Calculated properties

- TiAsH in No. 187: r2SCAN+rVV10 magnetic moment per formula unit 0.00 μB
- Fe2TeSe3 in No. 6: r2SCAN+rVV10 net magnetic moment 0.00 μB/formula unit
- GeSe2 in I212121: r2SCAN+rVV10 net moment 0.00 μB/formula unit
- FeIrBr6 in No. 163: r2SCAN+rVV10 magnetic moment per formula unit 0.00 μB
- Be2AlCN in No. 194: r2SCAN meta-GGA magnetic moment per formula unit 0.00 μB
- Mg2TeSe in No. 160: HSE06 hybrid DFT M_tot per f.u. 0.00 μ_B
- TlMnVCl6 in No. 149: HSE06 hybrid DFT (remark: another spin order may be lower) magnetic moment per formula unit 7.00 μB
- Sr3YFe2O8 in No. 8: r2SCAN+U net moment per formula unit 9.00 μB
- La27As22Te7 in No. 12: r2SCAN+rVV10 magnetic moment per formula unit 0.00 μB
- MgMnGe2O6 in No. 164: r2SCAN+U (remark: the magnetic order is undecided) total spin moment per formula unit 0.00 μB
- CrSe (chromium monoselenide) in No. 194: PBEsol+SOC magnetic moment per formula unit 3.35 μB
- Tl3Ta24S16 in No. 2: r2SCAN meta-GGA magnetic moment per formula unit 0.00 μB